First-principles data

We ran revPBE on 1T-VSe2 in P-3m1 (remark: in its own antiferromagnetic order) and found that its magnetic moment per formula unit is 0.00 μB.
We ran r²SCAN on CaGaIr₂Si in P4/nmm and found that its magnetic moment per formula unit is 0.00 μB.
We ran r2SCAN+rVV10 on Cl₂IZr in Amm2 and found that its magnetic moment per formula unit is 0.00 μB.
We ran r²SCAN on Ge₂MoTiZr₂ in Immm and found that its magnetic moment per formula unit is 0.00 μB.
We ran r²SCAN on GdBCO (Ba₂Cu₃GdO₇) and found that its magnetic moment per formula unit is 0.00 μB.
When Mn5Co3PtNi in P4mm is calculated with GGA-PBEsol (remark: doubtful; another spin order may be lower), the magnetic moment per formula unit is 21.55 μB.
When Au₅Gd₂Mg₃ in R3̄m is calculated with GGA-PBE, the magnetic moment per formula unit is 0.00 μB.
We ran r²SCAN on In3S2 in C2/m and found that its magnetic moment per formula unit is 0.00 μB.
When α-AlAsO₄ is calculated with r2SCAN+rVV10, the magnetic moment per formula unit is 0.00 μB.
When INOW in Pnma is calculated with r2SCAN+rVV10, the magnetic moment per formula unit is 0.00 μB.
We ran r²SCAN on AlIr₂O₆ in P2₁/c and found that its magnetic moment per formula unit is 0.00 μB.
We ran HSE on Ac₂Se₃Sn in P4̄m2 and found that its magnetic moment per formula unit is 0.00 μB.
We ran r²SCAN on Fe3NiN in Pm-3m and found that its magnetic moment per formula unit is 8.79 μB.
We ran r2SCAN+U on FeGa₂In₂NO₇Zn in Cm and found that its magnetic moment per formula unit is 0.00 μB.
We ran r²SCAN on ErMnNi4 in F-43m (remark: 4f moments left out) and found that its magnetic moment per formula unit is 5.62 μB.
When CCrNZr in P3m1 is calculated with GGA-PBE (remark: another spin order may be lower), the magnetic moment per formula unit is 1.80 μB.
When AsEuLaSe in P4/mmm is calculated with r2SCAN+rVV10 (remark: the magnetic order is undecided), the magnetic moment per formula unit is 6.94 μB.
When Ag₄Cu₄O₇ in I4̄m2 is calculated with r²SCAN, the magnetic moment per formula unit is 1.92 μB.
When Co₄Fe₇Ni₃ in P4/mmm is calculated with GGA-PBE (remark: another spin order may be lower), the magnetic moment per formula unit is 27.72 μB.
We ran r²SCAN on ReScW in Imma and found that its magnetic moment per formula unit is 0.00 μB.
When CaCu5-type LaNi5 in P6/mmm is calculated with GGA-PBEsol, the magnetic moment per formula unit is 1.39 μB.
We ran GGA-PBE on Hf₃Ni₂O₁₃Ta₂ in Pm and found that its magnetic moment per formula unit is 0.05 μB.
We ran r2SCAN+rVV10 on NPTi₂ in P4/nmm and found that its magnetic moment per formula unit is 0.00 μB.
We ran r²SCAN on B₄BrKO₆ in P3 and found that its magnetic moment per formula unit is 0.00 μB.